Calculated properties

1. SrAg4In4 (space group I4/m, #87): DFT-r2SCAN energy above hull 123 meV/atom, cohesive energy 2.67 eV/atom, states at Fermi level 0.31 per eV per atom, unenhanced Sommerfeld coefficient 6.66 mJ/(mol K²), density 7.54 g/cm³
2. TaNi7As2 (space group I4/mmm, #139): DFT-r2SCAN energy above hull 50 meV/atom, cohesive energy 4.86 eV/atom, states at Fermi level 0.54 per eV per atom, unenhanced Sommerfeld coefficient 12.8 mJ/(mol K²), density 9.62 g/cm³, formation energy with spin-orbit coupling -0.239 eV/atom
3. Mg4CuZn (space group I422, #97): DFT-r2SCAN energy above hull 17 meV/atom, cohesive energy 2.12 eV/atom, states at Fermi level 0.30 per eV per atom, unenhanced Sommerfeld coefficient 4.32 mJ/(mol K²), density 3.38 g/cm³
4. Y4IrAl12 (space group Im-3m, #229): DFT-r2SCAN energy above hull 32 meV/atom, cohesive energy 4.51 eV/atom, states at Fermi level 0.27 per eV per atom, unenhanced Sommerfeld coefficient 10.7 mJ/(mol K²), density 4.54 g/cm³, formation energy with spin-orbit coupling -0.584 eV/atom
5. SrLaCuSi3 (space group Fmmm): DFT-r2SCAN energy above hull 27 meV/atom, cohesive energy 4.59 eV/atom, states at Fermi level 0.41 per eV per atom, unenhanced Sommerfeld coefficient 5.76 mJ/(mol K²), density 4.71 g/cm³
6. BaSr2Ag4 (space group Immm): DFT-r2SCAN energy above hull 6 meV/atom, cohesive energy 2.73 eV/atom, states at Fermi level 0.50 per eV per atom, unenhanced Sommerfeld coefficient 8.33 mJ/(mol K²), density 5.71 g/cm³
7. DySb (space group Fm-3m): r²SCAN+rVV10 (remark: 4f levels left out) energy above hull 0.0 meV/atom, states at Fermi level 0.11 per eV per atom, unenhanced Sommerfeld coefficient 0.54 mJ/(mol K²), density 8.09 g/cm³, formation energy with spin-orbit coupling -1.391 eV/atom
8. Ni6InTe2 (space group I4mm, #107): DFT-r2SCAN energy above hull 38 meV/atom, cohesive energy 3.99 eV/atom, states at Fermi level 0.53 per eV per atom, unenhanced Sommerfeld coefficient 11.25 mJ/(mol K²), density 8.81 g/cm³, formation energy with spin-orbit coupling -0.109 eV/atom
9. YScCu2As4 (space group P4mm, #99): DFT-r2SCAN energy above hull 14 meV/atom, cohesive energy 4.28 eV/atom, states at Fermi level 0.21 per eV per atom, unenhanced Sommerfeld coefficient 3.92 mJ/(mol K²), density 6.53 g/cm³
10. LiYbSb (space group Pnma): DFT-r2SCAN energy above hull 0.0 meV/atom, cohesive energy 3.10 eV/atom, states at Fermi level 0.26 per eV per atom, unenhanced Sommerfeld coefficient 1.86 mJ/(mol K²), density 7.06 g/cm³, formation energy with spin-orbit coupling -1.037 eV/atom
11. MgIrGa5 (space group P4/mmm, #123): DFT-r2SCAN energy above hull 68 meV/atom, cohesive energy 3.54 eV/atom, states at Fermi level 0.25 per eV per atom, unenhanced Sommerfeld coefficient 4.20 mJ/(mol K²), density 7.93 g/cm³, formation energy with spin-orbit coupling -0.244 eV/atom
12. Ca3Zn4Ga2 (space group C2/m, #12): DFT-r2SCAN energy above hull 81 meV/atom, cohesive energy 2.33 eV/atom, states at Fermi level 0.44 per eV per atom, unenhanced Sommerfeld coefficient 9.36 mJ/(mol K²), density 4.49 g/cm³
13. Sr2Ca5Sn3N2 (space group Cmmm): DFT-r2SCAN energy above hull 6 meV/atom, cohesive energy 3.69 eV/atom, states at Fermi level 0.10 per eV per atom, unenhanced Sommerfeld coefficient 2.9 mJ/(mol K²), density 4.11 g/cm³, formation energy with spin-orbit coupling -0.907 eV/atom
14. SrPt2GaSi (space group P4/nmm): DFT-r2SCAN energy above hull 0.0 meV/atom, cohesive energy 5.11 eV/atom, states at Fermi level 0.54 per eV per atom, unenhanced Sommerfeld coefficient 6.40 mJ/(mol K²), density 10.07 g/cm³, formation energy with spin-orbit coupling -0.954 eV/atom
15. FrMn2F6 (space group Fd-3m, #227): r²SCAN+U energy above hull 0.0 meV/atom, states at Fermi level 0.18 per eV per atom, unenhanced Sommerfeld coefficient 3.78 mJ/(mol K²), density 4.95 g/cm³, formation energy with spin-orbit coupling -2.954 eV/atom
16. LaYIn3 (space group Cmcm, #63): DFT-r2SCAN energy above hull 30 meV/atom, cohesive energy 3.68 eV/atom, states at Fermi level 0.56 per eV per atom, unenhanced Sommerfeld coefficient 6.55 mJ/(mol K²), density 6.77 g/cm³